r2SCAN+rVV10 and r2SCAN gives In7Te10 (No. 155) (remark: signs depend on the cell's orientation) a piezoelectric stress coefficient (e11) of 0.07 C/m² and a piezoelectric stress coefficient (e14) of -0.04 C/m².